Calculated properties

Electrons in Sr7CaPd2O12 (strontium calcium palladium oxide) (R32) was studied in r2SCAN + spin-orbit coupling, where its Seebeck coefficient at 300 K and a carrier concentration of 1e+18 cm⁻³ equals -759 μV K⁻¹, its Seebeck coefficient at 300 K and a carrier concentration of 1e+19 cm⁻³ equals -561 μV K⁻¹, its Seebeck coefficient at 300 K and a carrier concentration of 1e+20 cm⁻³ equals -364 μV K⁻¹ and its Seebeck coefficient at 300 K and a carrier concentration of 1e+21 cm⁻³ equals -174 μV K⁻¹.
CsKMg2As2 (P4mm) was studied in r2SCAN+rVV10 shifted to the HSE06 gap, where its long-wavelength index of refraction equals 2.55, its electronic contribution to the dielectric constant equals 6.52, its n(589 nm) equals 2.94, its long-wavelength Δn equals 0.021, its optical anisotropy Δn (589 nm) equals 0.069 and its direct-transition absorption onset at α = 1 × 10⁴ cm⁻¹ equals 1.95 eV.
the Nb-W-Mo compound Nb2W3Mo2 (R-3m) was studied in PBEsol + spin-orbit coupling, where its (1/ρ)(dρ/dT) at 300 K equals 0.38 % per K, its volume resistivity at 77 K equals 0.65 uOhm cm, its 8 nm wire resistivity at 300 K along the best of three axes equals 15 uOhm cm, its current-weighted average electron MFP ⟨ℓ⟩ at 300 K equals 18 nm, its transport relaxation time τtr (Drude model, 300 K) equals 20 fs and its κe (Wiedemann–Franz, 300 K) equals 130 W/m·K.
Cu2InAlSe3S (P1) was studied in r2SCAN (remark: signs depend on the cell's orientation), where its r52^ion equals -1.08 pm/V, its r63^ion equals -1.05 pm/V, its r41^ion equals -1.04 pm/V, its r23^ion equals -0.15 pm/V, its r42^ion equals -0.21 pm/V and its r51^ion equals 0.07 pm/V.
Within r2SCAN, CrFeSi2 (P21) is found to have a heat of formation of -0.2 eV per atom.
the Dy-Co-Sn compound Dy3Co6Sn5 (Immm) was studied in r2SCAN, where its V/N equals 18 A^3/atom.
NiPdGe2 (nickel palladium germanide) (Pmn21) was studied in r2SCAN, where its reflectance at 450 nm equals 52 %, its reflectance at 550 nm equals 57 %, its reflectance at 633 nm equals 56 % and its reflectance at 650 nm equals 55 %.
tetragonal NbPd3(001)/tetragonal Cu2CdGeSe4(001) was studied in r2SCAN+rVV10 (remark: this method failed a lab check: work of separation), where its work of interfacial separation equals 2.72 J m-2.